When rhombohedral MgB9N (R-3m) is calculated with DFT-r2SCAN, the ν of the strongest IR band is 1084 cm-1, the intensity of the strongest IR band is 1512 km/mol, the total IR intensity is 3047 km/mol and the maximum polar LO phonon wavenumber is 1154 cm-1.

When monoclinic Cu2NiN2F4 (P2/m) (start: HSE06) is calculated with spin-polarised G0W0@HSE06 (with r2SCAN+U's spin-orbit coupling added), the fundamental gap from one-shot GW on top of HSE06 including spin–orbit effects is 4.45 eV, the CBM spin splitting (G0W0+SOC, HSE06 starting point) is 0.04 eV and the offset of the lowest unoccupied d level above the conduction band edge from HSE06-based G₀W₀ including spin-orbit coupling is 1.93 eV.